When ClH2O2Tm (#11) is calculated with r²SCAN+rVV10 and r²SCAN, the electron Frohlich coupling is 3.38, the electron polaron binding is 170 meV, the electron polaron mass is 2.1 m_e, the hole Frohlich coupling is 4.43, the hole polaron binding is 227 meV and the mean longitudinal polar phonon is 48 meV. When Mg2O4Zr (#12) is calculated with DFT-r2SCAN, the electron Frohlich coupling is 3.10, the electron polaron binding is 242 meV, the electron polaron mass is 1.9 m_e, the hole Frohlich coupling is 3.80, the hole polaron binding is 295 meV and the mean longitudinal polar phonon is 74 meV. We ran DFT-r2SCAN on BeCsF3 (#62) and found that its electron Frohlich coupling is 5.02, its electron polaron binding is 174 meV, its electron polaron mass is 2.1 m_e and its mean longitudinal polar phonon is 32 meV. When pyrochlore samarium stannate is calculated with DFT-r2SCAN, the electron Frohlich coupling is 1.70, the electron polaron binding is 105 meV, the electron polaron mass is 0.48 m_e, the hole Frohlich coupling is 3.66, the hole polaron binding is 233 meV and the hole polaron mass is 4.6 m_e. We ran DFT-r2SCAN on lanthanum hafnium oxynitride (LaHfO2N) (#24) and found that its electron Frohlich coupling is 1.89, its electron polaron binding is 132 meV, its electron polaron mass is 1.1 m_e, its hole Frohlich coupling is 2.62, its hole polaron binding is 183 meV and its hole polaron mass is 2.4 m_e. We ran DFT-r2SCAN on AlCa2FO9Si2Ti (#1) and found that its electron Frohlich coupling is 8.65 and its mean longitudinal polar phonon is 71 meV. We ran r²SCAN+rVV10 and r²SCAN on B2CaH13N3 (#14) and found that its electron Frohlich coupling is 4.72, its electron polaron binding is 206 meV, its electron polaron mass is 5.4 m_e, its hole Frohlich coupling is 6.35 and its mean longitudinal polar phonon is 41 meV. When O12S3TiZn (#161) is calculated with DFT-r2SCAN, the electron Frohlich coupling is 6.82, the hole Frohlich coupling is 14.0 and the mean longitudinal polar phonon is 79 meV. When barium yttrium oxide (BaY2O4) (#227) is calculated with DFT-r2SCAN, the electron Frohlich coupling is 2.11, the electron polaron binding is 137 meV, the electron polaron mass is 0.72 m_e, the hole Frohlich coupling is 3.77, the hole polaron binding is 252 meV and the hole polaron mass is 3.6 m_e. We ran r²SCAN+rVV10 and r²SCAN on CdCl2O2Pb2 (#12) and found that its electron Frohlich coupling is 2.34, its electron polaron binding is 77 meV, its electron polaron mass is 0.82 m_e, its hole Frohlich coupling is 3.97, its hole polaron binding is 132 meV and its hole polaron mass is 3.6 m_e. When Li5AlO4 (Pmmn) is calculated with DFT-r2SCAN, the electron Frohlich coupling is 2.27, the electron polaron binding is 199 meV, the electron polaron mass is 0.92 m_e and the mean longitudinal polar phonon is 85 meV. When AgAlP2Se6 (#5) is calculated with r²SCAN+rVV10 and r²SCAN, the electron Frohlich coupling is 0.497, the electron polaron binding is 12 meV, the electron polaron mass is 0.27 m_e, the hole Frohlich coupling is 0.789, the hole polaron binding is 19 meV and the hole polaron mass is 0.71 m_e. We ran DFT-r2SCAN on barium pyrosulfate (BaS2O7) (#2) and found that its electron Frohlich coupling is 5.97 and its mean longitudinal polar phonon is 29 meV. We ran DFT-r2SCAN on F7SmSn (#14) and found that its electron Frohlich coupling is 4.68, its electron polaron binding is 231 meV, its electron polaron mass is 2.7 m_e and its mean longitudinal polar phonon is 46 meV. When Ag2ZnF4 (Pbam) is calculated with DFT-r2SCAN, the electron Frohlich coupling is 2.93, the electron polaron binding is 106 meV, the electron polaron mass is 0.87 m_e and the mean longitudinal polar phonon is 35 meV. When digallium pentatelluride (Ga2Te5) (#9) is calculated with r²SCAN+rVV10 and r²SCAN, the electron Frohlich coupling is 0.782, the electron polaron binding is 10 meV, the electron polaron mass is 0.38 m_e, the hole Frohlich coupling is 1.04, the hole polaron binding is 14 meV and the hole polaron mass is 0.51 m_e.